Computed values

With r2SCAN, at 300 K with vibrations, we obtain for LiTaTeO<sub>6</sub> in R3 an equilibrium volume at 300 K (r2SCAN + phonons) of 11.46 Å^3/atom.
With DFT-r2SCAN, we obtain for BaCa<sub>2</sub>Ti<sub>2</sub>H<sub>14</sub> in I4/mmm a largest ω<sub>LO</sub> among the polar modes of 1483 cm⁻¹.
With DFT-r2SCAN, we obtain for CaMg(AsO<sub>4</sub>)(OH) in P2<sub>1</sub>2<sub>1</sub>2<sub>1</sub> a net spin moment of 0.00 μ_B/atom.
Calculations on amorphous Al61Ti17Zr15Si7 oxide with r2SCAN+rVV10 (remark: a learned potential made the glass) yield a density (d) of 3.685 g/cm^3, a modulus of elasticity of 149.658 GPa, an average coordination number of the cations of 5.083, a mean bond distance of 1.890 Å and an energy of formation ΔE<sub>f</sub> of -3.286 eV/atom.
With DFT-r2SCAN, we obtain for CuAg<sub>3</sub>Bi<sub>2</sub>O<sub>6</sub> in Pc an incompressibility of 97 GPa.
With DFT-r2SCAN, we obtain for B<sub>6</sub>Sb<sub>5</sub>P in P31m (shear strain of +4.5% between the [11-20] and [0001] directions) an average nearest-neighbor distance of 2.130 Å, a minimum first-shell distance around P of 1.978 Å and a distance from phosphorus to the furthest atom in its first coordination sphere of 2.005 Å.
With DFT-r2SCAN, we obtain for LiSrTa<sub>2</sub>O<sub>6</sub>F in Imma a convex hull distance ΔE<sub>hull</sub> of 30 meV per atom, a cohesive energy per atom of 6.63 eV/atom, a theoretical density of 6.64 g/cm^3 and a ΔH<sub>f</sub> (incl. SOC) of -3.241 eV/atom.
Calculations on MnZrTe<sub>3</sub> in P2<sub>1</sub>/m (at a temperature of 600 K) with r2SCAN+rVV10 yield a κ<sub>L</sub> ∥ a (within one 100 nm grain) of 0.56 W/m-K, a κ<sub>L</sub> along b in a single 100 nm grain of 0.98 W/m-K and a κ<sub>L</sub> ∥ c (within one 100 nm grain) of 0.92 W/m-K.
With DFT-r2SCAN, we obtain for YPdF<sub>5</sub> in P-1 a V<sub>zz</sub>(Y) of 3.30 ×10²¹ V/m² and a η<sub>Q</sub>(Y) of 0.91.
Calculations on valence-band holes in scandium aluminate perovskite with HSE06 + spin-orbit coupling yield a Seebeck coefficient (1e+18 cm⁻³ doping, 900 K) of 751 μV K⁻¹, a Seebeck coefficient (1e+19 cm⁻³ doping, 900 K) of 553 μV K⁻¹, a Seebeck coefficient (1e+20 cm⁻³ doping, 900 K) of 358 μV K⁻¹ and a Seebeck coefficient (1e+21 cm⁻³ doping, 900 K) of 182 μV K⁻¹.
Calculations on Zn<sub>2</sub>GeTe<sub>4</sub> in I-42m (+0.75% strain applied along the [100] axis) with MACE-MPA-0+D3(BJ) (machine-learned potential) yield a lowest optical-branch frequency at the BZ center (negative for an imaginary mode) of 52.05 cm⁻¹.
With r2SCAN+rVV10, we obtain for the (001) surface of KNaNi2Rh2AlSi3 in P4/nmm (no spin) an E<sub>vac</sub> − E<sub>F</sub> of 2.29 eV.
Calculations on the (10-11) surface of SrBi2O6 in P63/mcm (6.6 Å film) with HISS yield a surface ionization potential of 8.66 eV.
Calculations on Hg<sub>3</sub>S<sub>2</sub>F<sub>2</sub> in I2<sub>1</sub>3 with DFT-r2SCAN yield a largest longitudinal piezoelectric stress constant of 0.62 C/m2, an absolute value of the hydrostatic piezoelectric charge coefficient of 0.0 pC/N, a (k_t²)_max of 3.9 % and a thin-film piezo coefficient e31f (max.) of 1.03 C/m2.
With r2SCAN+U, we obtain for Bi<sub>4</sub>Co<sub>6</sub>O<sub>19</sub> in R3 an E<sub>f</sub> of -0.99 eV/atom.
With DFT-PBEsol, we obtain for LaAu<sub>2</sub>Cd in Fm-3m a volume per atom of 22.3 Å^3/atom.
Calculations on LaTiAg<sub>6</sub> in P6<sub>3</sub>/mmc with DFT-r2SCAN yield a theoretical density of 8.53 g/cm^3, an energy above the convex hull of competing phases of 224 meV per atom, a cohesive energy per atom of 3.17 eV/atom and a D(E<sub>F</sub>) of 0.60 per eV per atom.
Calculations on the (111) surface of SrB6 in Pm-3m (ending in 3 B over Sr) with DFT-r2SCAN yield a surface energy of 2.09 J m-2.
With DFT-r2SCAN, we obtain for TaNiAu in C2/m an elastic stiffness constant C<sub>11</sub> of 380 GPa, an elastic stiffness constant C<sub>12</sub> of 155 GPa, an elastic stiffness constant C<sub>13</sub> of 160 GPa, an elastic stiffness constant C<sub>22</sub> of 227 GPa, an elastic stiffness constant C<sub>23</sub> of 217 GPa and an elastic stiffness constant C<sub>33</sub> of 286 GPa.
Calculations on a-Se-Sb (49 at.% Sb, balance Se) with DFT-r2SCAN (remark: a learned potential made the glass) yield an ε<sub>s</sub> of 28.4.
Calculations on ZrMnNiSi<sub>2</sub> in I-4m2 with DFT-r2SCAN yield an ε<sub>2</sub> at 0.5 eV excluding the intraband (Drude) term of 67, an ε<sub>2</sub> at 0.75 eV excluding the intraband (Drude) term of 43, an ε<sub>2</sub> at 1 eV excluding the intraband (Drude) term of 36, an ε<sub>2</sub> at 1.25 eV excluding the intraband (Drude) term of 28, an ε<sub>2</sub> at 1.5 eV excluding the intraband (Drude) term of 27 and an ε<sub>2</sub> at 2 eV excluding the intraband (Drude) term of 19.
With DFT-r2SCAN, we obtain for TaMn<sub>3</sub> in P3m1 a fractional change in magnetic moment per fractional change in volume of 1.87 and an inverse volume compressibility of 104 GPa.
With r2SCAN+rVV10, we obtain for Sr<sub>2</sub>AgBiS<sub>4</sub> in P2/m an electron occupation of the 4d subshell per silver atom of 9.9, a silver 4d band centre (filled states only, valence band top at zero) of -2.52 eV, an electron occupation of the 6s subshell per bismuth atom of 2.0, a bismuth 6s band centre (filled states only, valence band top at zero) of -10.46 eV, an electron occupation of the 6p subshell per bismuth atom of 2.1 and an electron occupation of the 3p subshell per sulfur atom of 5.1.
With DFT-r2SCAN, we obtain for BiIn<sub>2</sub>IrO<sub>8</sub> in Cmmm a net spin moment of 0.00 μ_B/atom.